Calculated properties

Crystal  Symmetry  Functional  Result
cubic KLiBaZnF6  No. 216  r²SCAN  shear modulus 37 GPa; Young's modulus 95 GPa
Ag4Pt2GaSi  P-6m2  PBEsol  lowest optical phonon at the zone centre (negative if imaginary) 42.88 cm⁻¹